Calculated properties

| Formula | Space group | Case | Functional | Result |
|---|---|---|---|---|
| Ta2Ni7 | C2/m | - | r2SCAN | interband contribution to ε2 at 0.5 eV 111; interband contribution to ε2 at 0.75 eV 79; interband contribution to ε2 at 1 eV 57; interband contribution to ε2 at 1.25 eV 45; interband contribution to ε2 at 1.5 eV 38; interband contribution to ε2 at 2 eV 26 |
| ordered Sr0.25Ca0.75O | Pm-3m | holes | r2SCAN+SOC | thermoelectric power (TEP) at 900 K with doping of 1e+18 per cubic centimetre 848 μV K⁻¹; thermoelectric power (TEP) at 900 K with doping of 1e+19 per cubic centimetre 650 μV K⁻¹; thermoelectric power (TEP) at 900 K with doping of 1e+20 per cubic centimetre 452 μV K⁻¹; thermoelectric power (TEP) at 900 K with doping of 1e+21 per cubic centimetre 259 μV K⁻¹ |
| MgSnPb3Te5 | R3m | under uniaxial strain of -1% in the [11-20] direction | LDA | direction-averaged hole mass mh (harmonic mean) 0.126 mₑ |
| Ru2Y2Si2B | C2/m | - | r2SCAN | elastic stiffness constant C11 192 GPa; elastic stiffness constant C12 92.0 GPa; elastic stiffness constant C13 79.2 GPa; elastic stiffness constant C22 254 GPa; elastic stiffness constant C23 81.1 GPa; elastic stiffness constant C33 214 GPa |
| TlSrSmBr6 | P-31c | - | r2SCAN+rVV10 shifted to the HSE06 gap | ordinary refractive index at 589 nm 1.91; refractive index for 589 nm light polarised parallel to the c-axis 1.88 |
| Zn3Zr2Ca | P4/mmm | - | r2SCAN | incompressibility 78 GPa |
| Ru2K4H7P4O18 | P2_1/c | - | r2SCAN | magnetization 0.081 T |
| In4SbS3 | I4/mmm | - | PBEsol with the coupling to phonons | Sommerfeld coefficient 13.69 mJ/(mol K²) |
| NiCaP4O12 | C2/c | - | HSE06 | electronic dielectric constant 2.52; real part of the refractive index 1.59; birefringence Δn 0.026; electronic zero-frequency reflectivity R(0) 0.052; electronic polarisability 18.3 Å³ per formula unit |
| K2PbO3 | P63/mcm | - | r2SCAN | static dielectric constant 11 |
| NiGaCm3S7 | P63 | - | r2SCAN | enthalpy of formation -1.7 eV/atom |
| ZnPtNi2 | I4/mmm | - | r2SCAN | unsigned quadrupole coupling constant (QCC) of Zn 7.58 MHz; highest ν_NQR(Zn) 2.27 MHz |
| SrMg3C4O12 | R32 | at T = 300 K | r2SCAN | percentage ratio of third-order to harmonic forces under classical thermal sampling 13 |
| SnIn2SrO6 | R-3 | - | r2SCAN | ω_max 595 1/cm; highest LO phonon frequency at Γ 595 1/cm; average phonon frequency 323 1/cm; Debye temperature from the mean phonon frequency 620 K; largest frequency gap in the phonon band structure 22 1/cm; E_ZPE 60.1 meV atom⁻¹ |
| Pt2Mo-type VNi2 | Immm | at 300 K | r2SCAN | 50% quantile of the κL-weighted phonon frequency distribution 156 1/cm; 90% quantile of the κL-weighted phonon frequency distribution 237 1/cm |
| ordered inverse spinel SnZn2O4 | P4_122 | Al_{Zn} defect, 4a site (0, 0.22, 0), most favorable growth conditions for the defect | r2SCAN with HSE06 band edges | formation energy ΔEf with the Fermi level at the center of the bandgap -1.07 eV |